NiTeSe3 (C2/m) by r²SCAN -> interband ε_2 at 3 eV 12, interband ε_2 at 5 eV 4.5
SrCa3Rh (P-1) by r²SCAN -> principal component of the electric field gradient at the strontium site -2.75 ×10²¹ V/m², Sr quadrupolar asymmetry parameter η_Q 0.25, Sr quadrupolar coupling constant C_Q (absolute value) 20.3 MHz, highest zero-field quadrupole resonance frequency of the Sr nuclei 3.36 MHz, principal component of the electric field gradient at the rhodium site 2.46 ×10²¹ V/m², Rh quadrupolar asymmetry parameter η_Q 0.60
Ag2MnCr2S6 (C2/m) by r2SCAN shifted to the HSE06 gap -> computed energy difference ΔE (absorption onset minus band gap) 0.27 eV, absorption threshold for vertical transitions at α = 10 μm⁻¹ 1.72 eV, direct absorption coefficient at 589 nm 20 per μm, limiting efficiency of a 0.5-micrometre-thick solar cell based on the direct absorption spectrum 25.4 %
Li2Ni4As3P (Amm2) by PET-OMat-S (machine-learned potential) -> K_0 90 GPa
PdGaF6 (P-1), 300 K by r²SCAN -> cubic anharmonic force as a percentage of the harmonic force at classical thermal displacements 19, percent 4-phonon contribution to τ⁻¹ of heat-carrying phonons 8, off-diagonal contribution to lattice thermal conductivity in percent 4
Se-As-Ge glass (17 at.% As and 14 at.% Ge, balance Se) by r²SCAN (remark: a learned potential made the glass) -> static dielectric constant 8.550
In4Se5S3 (Cm), Cm ordered phase, 40% dissimilar pairs by r2SCAN+D3(BJ) -> computed minimum vertical band gap 0.589 eV
NbMo3CN3 (P3m1) by r²SCAN -> ρ_calc 8.765 g/cm³, avg. NN distance r_NN 2.182 Å, lattice parameter a 2.891 Å, unit-cell parameter c 11.38 Å, ⟨d⟩ from the Nb site to its 6 NNs 2.196 Å
DyCu2In (Fm-3m) by r²SCAN -> wavelength of the dip in R(λ) 440 nm, R at the reflectance dip 41 %
Rh2Ir (Immm) by r²SCAN -> signed spin polarisation of the current (majority +, minority −) 0.00 %, lowest Drude plasma frequency in any crystal direction 7.98 eV, ħω_p (largest principal component) 8.90 eV, product of bulk resistivity and electron mean free path 4.4 10⁻¹⁶ Ω m², ρ × λ (best axis) 3.9 10⁻¹⁶ Ω m², highest ρλ among the transport axes 4.8 10⁻¹⁶ Ω m²
MgPd6Al8 (R-3) by r²SCAN -> mean energy for a set of vacant lattice sites 1.67 eV
CaAlGe (P-6m2), on the lattice of BaAlGe by LDA+SOC -> D(E) averaged from about 0.2 eV below to about 0.2 eV above E_F 0.467 states/eV per atom, average band velocity magnitude at E_F 6.096 10⁵ m/s
gahnite (ZnAl2O4), vacant Zn site by r2SCAN with HSE06 band edges -> zero-phonon line energy E_ZPL for capture of an electron by the defect with charge -1 3.55 eV, relaxation energy for electron capture in charge state -1 1.24 eV, avg. phonon energy (e⁻ capture at q = -1) 79 meV, S (Huang–Rhys, lower bound) for e⁻ capture at q = -1 15.8, classical barrier height E_b for radiationless electron capture at defect charge -1 1.07 eV, emission maximum assuming radiative electron capture by a center of charge -1 2.31 eV
MoIr (R-3m) by PBEsol -> D(E) averaged from about 0.2 eV below to about 0.2 eV above E_F 0.807 states/eV per atom, average band velocity magnitude at E_F 6.380 10⁵ m/s, energy relative to the Pmma phase 219.0 meV atom⁻¹
Dy2CdGe2 (P4/mbm) by r2SCAN + SOC (remark: The undoped crystal's own electrons and holes change the coefficient by 10 μV/K or more up to 10²¹ per cm³ at 300 K, up to 10²¹ at 600 K and up to 10²¹ at 900 K, and the second set's often at heavier doping and lower temperature too. Those values hang on the overlap, and on giving electrons and holes the same relaxation time. r2SCAN can close a real gap. In the DFT code and without spin-orbit coupling, HSE06 gives these bands no gap) -> undoped conductivity σ along lattice vector a divided by scattering time τ at 300 K 150 ×10¹⁸ per Ω m s, undoped conductivity σ along lattice vector a divided by scattering time τ at 600 K 150 ×10¹⁸ per Ω m s, undoped conductivity σ along lattice vector a divided by scattering time τ at 900 K 150 ×10¹⁸ per Ω m s, intrinsic c-axis conductivity per unit relaxation time (σ_c/τ) at T = 300 K 230 ×10¹⁸ per Ω m s, intrinsic c-axis conductivity per unit relaxation time (σ_c/τ) at T = 600 K 230 ×10¹⁸ per Ω m s, intrinsic c-axis conductivity per unit relaxation time (σ_c/τ) at T = 900 K 230 ×10¹⁸ per Ω m s
F-43m CdTe(100) on Pnma YCuS2(100) by r2SCAN+rVV10 -> interface separation energy 0.61 J m-2, minimum atom–atom distance between film and substrate 2.59 Å, interface dipole 0.65 eV
MgTa2O6 (P42/mnm), Ti on Ta's site by r2SCAN with HSE06 band edges (remark: further charges may be stable) -> emission linewidth at 300 K for electron capture by the 0 charge state 0.72 eV
AgZnInTe3 (Cm), 300 K by r2SCAN+rVV10 -> cubic anharmonic force as a percentage of the harmonic force at classical thermal displacements 23, percent 4-phonon contribution to τ⁻¹ of heat-carrying phonons 29, off-diagonal contribution to lattice thermal conductivity in percent 3
CdAs2O6 (P-31m) by r2SCAN shifted to the HSE06 gap -> absorption threshold for vertical transitions at α = 1 μm⁻¹ 4.70 eV, computed energy difference ΔE (absorption onset minus band gap) 0.50 eV, absorption threshold for vertical transitions at α = 10 μm⁻¹ 5.70 eV, direct absorption coefficient at 589 nm 0.00 per μm, limiting efficiency of a 0.5-micrometre-thick solar cell based on the direct absorption spectrum 0.0 %
MgCdZn2Te4 (I-42m), at 300 K by r2SCAN+rVV10 -> cubic anharmonic force as a percentage of the harmonic force at classical thermal displacements 23, percent 4-phonon contribution to τ⁻¹ of heat-carrying phonons 20, off-diagonal contribution to lattice thermal conductivity in percent 1
Np(BH4)3 (Fm-3c) by r²SCAN -> formation energy per atom -0.31 eV per atom
SnSSe (R3m), lattice fixed to that of WSSe by rVV10 -> D(E) averaged from about 0.2 eV below to about 0.2 eV above E_F 0.461 states/eV per atom
Sr4Cu2O7 (P2_1/c), vacant O site, 4e site (0.0, 0.51, 0.77), in equilibrium with the decomposition products of the host by r2SCAN with HSE06 band edges (remark: further charges may be stable) -> formation energy E_f of the defect with charge +2 for a Fermi level at the top of the valence band 0.16 eV, formation energy E_f of the defect with charge +1 for a Fermi level at the top of the valence band -0.80 eV, formation energy E_f of the defect with charge 0 for a Fermi level at the top of the valence band 0.48 eV
Sn5SeS4 (C2/m) by HSE06 + SOC -> thermoelectric power of the undoped crystal along its least conducting principal axis at 300 K -41 μV/K, thermoelectric power of the undoped crystal along its least conducting principal axis at 600 K -27 μV/K, thermoelectric power of the undoped crystal along its least conducting principal axis at 900 K -17 μV/K